First-principles data

compound & space group & system & functional & remark & result \\
\hline
cubic lead magnesium tungstate & - & - & r²SCAN & - & number of electrons in occupied 6s states per Pb atom 1.9; centre of gravity of the occupied Pb 6s states with respect to the top of the valence band -5.74 eV; number of electrons in occupied 6p states per Pb atom 0.8; centre of gravity of the occupied Pb 6p states with respect to the top of the valence band -3.29 eV; number of electrons in occupied 5d states per W atom 3.0; centre of gravity of the occupied W 5d states with respect to the top of the valence band -4.47 eV \\
Cs$_2$Pa$_3$NpO$_{12}$ & R$\bar{3}$m & - & r²SCAN & - & electron density-of-states effective mass 33 m_0; effective density of states in the conduction band at 300 K 4.8e+21 per cm³; energy distance from the lowest conduction band to the next 0.86 eV; hole effective mass m$_p$* 2.2 m_0; m$_{dh}$* 2.1 m_0; effective valence band density of states (300 K) 7.4e+19 per cm³ \\
Fe$_4$NiRh$_5$ & P4/mmm & - & r²SCAN & - & V/N 13.2 Å³ per atom \\
tetragonal europium vanadate & I4$_1$/amd & - & r²SCAN & - & theoretical energy band gap 0.50 eV \\
Zn$_{11}$In$_3$ & Immm & - & r²SCAN & - & volume-specific absorption cross-section σ$_{abs}$/V of a small sphere in H₂O (400–700 nm) 4.1 μm²/μm³; volume-specific absorption cross-section σ$_{abs}$/V of a small sphere in H₂O (700–1350 nm) 0.75 μm²/μm³ \\
Sr2AuN & R3m & - & r²SCAN & - & principal EFG component V$_{zz}$ at the N site 1.20 ×10²¹ V/m²; electric field gradient asymmetry η at the nitrogen nucleus 0.00; N NQCC (absolute value) 0.593 MHz; frequency of the uppermost N NQR line 0.445 MHz \\
niobium tetratelluride & P4/mcc & - & r2SCAN+rVV10 & - & bulk elastic modulus 42 GPa \\
Sr$_4$CaO$_5$ & I4/m & Sr$_{\mathrm{Ca}}$, in the growth regime where the defect forms most readily & r2SCAN with HSE06 band edges & Its formation energy is below zero at every Fermi level, so either the crystal takes up this defect in bulk, or a competing phase that would limit it isn't listed & formation energy with the Fermi level at midgap -0.14 eV \\
KSmIn$_2$Br$_6$ & R3 & - & r2SCAN+rVV10 & - & heat of formation -1.52 eV atom⁻¹ \\
K$_2$CoBr$_4$ & P2$_1$/m & - & r2SCAN+U+rVV10 & - & E above hull 0.0 meV/atom; mass density 3.38 g/cm³ \\
Al(SeH)Se & Pma2 & - & r2SCAN+rVV10 shifted to the HSE06 gap & - & zero-frequency electronic refractive index 2.24; high-frequency dielectric constant 5.03; index of refraction at 589 nm 2.34; static electronic birefringence 0.099; optical anisotropy Δn (589 nm) 0.126; ν$_d$ 18 \\
BaSb & P$\bar{6}$m2 & - & r2SCAN and r2SCAN+rVV10 & - & static dielectric constant κ 14.5 \\
TlGa(SeO$_4$)$_2$ & C2/m & - & r²SCAN & - & inverse volume compressibility 30.2 GPa \\
C$_6$H$_6$BClO$_2$ & P2$_1$/c & - & r2SCAN+rVV10 & - & Cl NQCC (absolute value) 68.3 MHz; frequency of the uppermost Cl NQR line 34.3 MHz \\
Sr$_2$Sn & Pnma & vanadium replacing strontium, Wyckoff position 4c at (0.15, 0.25, 0.57), growth conditions giving the defect its lowest formation energy & r2SCAN with HSE06 band edges & - & defect formation energy of the +3 charge state for E$_F$ at the valence band edge 2.42 eV; defect formation energy of the +2 charge state for E$_F$ at the valence band edge 1.76 eV; defect formation energy of the +1 charge state for E$_F$ at the valence band edge 1.56 eV; defect formation energy of the 0 charge state for E$_F$ at the valence band edge 1.65 eV; defect formation energy of the -1 charge state for E$_F$ at the valence band edge 2.23 eV; defect formation energy of the -2 charge state for E$_F$ at the valence band edge 3.11 eV \\
InCrMo$_2$O$_8$ & P$\bar{3}$m1 & - & r2SCAN+U & - & E(VB) − E(VB−1) in the spin channel of the valence-band maximum 0.05 eV \\
ZrCoCu2 & I4/mmm & - & r²SCAN & - & bulk elastic modulus 162 GPa \\
Ca$_4$Ir$_8$As$_7$ & P2$_1$/m & - & r²SCAN & - & CIE L* 74; CIELAB red-green coordinate a* -1; CIELAB yellow-blue coordinate b* 3; metric chroma C*$_{ab}$ 3 \\
Rb3OI & Pm-3m & - & HSE & - & theoretical energy band gap 1.71 eV \\
lanthanum lutetium oxide & R$\bar{3}$ & - & r²SCAN & - & high-frequency dielectric constant 4.14; lattice contribution to the static dielectric constant 14.5; RI 2.03; optical birefringence 0.044; below-gap reflectance 0.116; electronic polarisability 9.46 Å³ per formula unit \\
hexagonal Ru(0001)/cubic GaN(110) junction & - & - & r2SCAN+rVV10 & this method failed a lab check: work of separation & work of interfacial separation 2.43 J m-2 \\
Ba3Mn2ScO9 & P63/mmc & at 300 K & r2SCAN+U & - & cubic anharmonic force as a percentage of the harmonic force at classical thermal displacements 17; percentage of the inverse lifetime of heat-carrying phonons due to four-phonon collisions 5; 100 × κ$_C$/(κ$_P$ + κ$_C$) 9 \\
beta′-Mg$_9$Si$_5$ & - & conduction-band electrons & r2SCAN+SOC & The undoped crystal's own electrons and holes change the coefficient by 10 μV/K or more up to 10¹⁹ per cm³ at 300 K, up to 10²⁰ at 600 K and up to 10²⁰ at 900 K, and the second set's often at heavier doping and lower temperature too. Those values hang on the gap, and on giving electrons and holes the same relaxation time. r2SCAN usually makes a gap too narrow. HSE06 gives these bands a gap of 0.17 eV & thermopower S with 1e+18 carriers/cm³ at 900 K -26 μV/K; thermopower S with 1e+19 carriers/cm³ at 900 K -48 μV/K; thermopower S with 1e+20 carriers/cm³ at 900 K -162 μV/K; thermopower S with 1e+21 carriers/cm³ at 900 K -91 μV/K \\
Ba$_3$SrAu$_2$ & C2/m & - & r2SCAN+rVV10 & - & elastic stiffness C11 20.1 GPa; elastic stiffness C12 10.5 GPa; elastic stiffness C13 9.4 GPa; elastic stiffness C22 24.7 GPa; elastic stiffness C23 8.6 GPa; elastic stiffness C33 22.7 GPa \\
Sr3Pd2O6 & C2/c & at 600 K & r²SCAN & - & cubic anharmonic force as a percentage of the harmonic force at classical thermal displacements 22; percentage of the inverse lifetime of heat-carrying phonons due to four-phonon collisions 10; 100 × κ$_C$/(κ$_P$ + κ$_C$) 17 \\
alpha-magnesium dichloride & R$\bar{3}$m & - & r2SCAN+rVV10 & - & Cl NQCC (absolute value) 4.40 MHz; frequency of the uppermost Cl NQR line 2.20 MHz \\
Cs$_2$LiMnS$_4$ & Fddd & - & r2SCAN+rVV10 & - & E above hull 92 meV/atom; cohesive energy per atom 3.50 eV atom⁻¹; mass density 3.27 g/cm³ \\
Sr$_2$NbN$_3$ & C2/c & V$_{\mathrm{Sr}}$, 8f site at (0.24, 0.2, 0.86), most favorable growth conditions for the defect & r2SCAN with HSE06 band edges & further charges may be stable & defect formation energy of the 0 charge state for E$_F$ at the valence band edge 3.74 eV; defect formation energy of the -2 charge state for E$_F$ at the valence band edge 6.01 eV \\
Co$_3$Ni$_2$Rh$_2$ & C2/m & - & r²SCAN & - & bulk resistivity times mean free path along the axis where the product is largest 11.6 ×10⁻¹⁶ Ω m²; spin polarization P of the electric current 38 % \\
Ba$_3$Fe$_2$TiO$_9$ & P6$_3$mc & - & r2SCAN+U & - & AFM–PM transition temperature T$_N$ 117 K; T$_{MF}$ 263 K; Weiss temperature 226 K; energy width of the spin-wave spectrum 80 meV; largest spin-wave velocity 1.6 km s⁻¹; minimum spin-wave velocity 0.81 km s⁻¹ \\
Sn$_2$Pb$_2$GeSTe$_4$ & Imm2 & +1% equibiaxial strain in (001) & r²SCAN & - & a-axis length 4.475 Å; b-axis length 22.30 Å; unit-cell parameter c 6.471 Å; mass density 6.515 g/cm³; mean nearest-neighbour (NN) spacing 2.905 Å; shortest Te–neighbor distance in the first coordination shell 2.994 Å \\
GeAsTe2 & Pmmm & (001) surface, ending in AsTe over GeTe & r2SCAN+rVV10 & - & vacuum work function 4.45 eV \\